Computed values

When edgarite (Nb$_{3}$FeS$_{6}$) is calculated with PBE, the total spin moment per formula unit is 0.00 μB.
We ran optB88-vdW on MnNaCs$_{2}$ClF$_{5}$ (space group I4mm, no. 107) (remark: another spin order may be lower) and found that its total spin moment per formula unit is 4.0 μB.
When Be$_{3}$Ni (space group I4/mmm, no. 139) is calculated with r2SCAN, the total spin moment per formula unit is 0.00 μB.
When Cr3Si-type NiV$_{3}$ is calculated with r2SCAN, the total spin moment per formula unit is 0.00 μB.
When Pd$_{7}$Rh$_{2}$ (space group Fmmm, no. 69) is calculated with AM05 (remark: doubtful; another spin order may be lower), the total spin moment per formula unit is 2.82 μB.
We ran r2SCAN on Sc$_{4}$Ba$_{3}$O$_{9}$ (space group R$\bar{3}$, no. 148) and found that its total spin moment per formula unit is 0.00 μB.
We ran r2SCAN+rVV10 on CaPt (space group R-3m) and found that its total spin moment per formula unit is 0.00 μB.
When γ′-Ni3Al (space group Pm-3m) is calculated with r2SCAN, the total spin moment per formula unit is 0.89 μB.